Computed values

At the r2SCAN+U level, lanthanum molybdenum oxide (La3Mo2O10) in P1, No. 1 shows a Curie–Weiss temperature of 0.005 K.
According to r2SCAN, Ti2MnIr2AgGa2 in P-4m2, No. 115 has a Curie–Weiss temperature of 182 K and an energy width of the spin-wave spectrum of 175 meV.
According to r2SCAN, intermetallic Y8PdAg2 in C2/m, No. 12 has a Curie–Weiss temperature of 98 K.
According to r2SCAN+U, BaCo3V2O8(OH)2 in R-3m, No. 166 (remark: Some of its fitted couplings may be false, so none of these values can be relied on) has a Curie–Weiss temperature of -10 K.
According to r2SCAN, intermetallic CoNiCuGa in F-43m, No. 216 has a Curie–Weiss temperature of -300 K.
According to r2SCAN, intermetallic Ti2NiGa in P4/mmm, No. 123 has a Curie–Weiss temperature of 192 K.
According to r2SCAN+U, Fe3O2F4 in C2/m, No. 12 has a Curie–Weiss temperature of -679 K.
According to r2SCAN+U, RbFeCl3·2H2O in Pcca, No. 54 has a Curie–Weiss temperature of -40 K.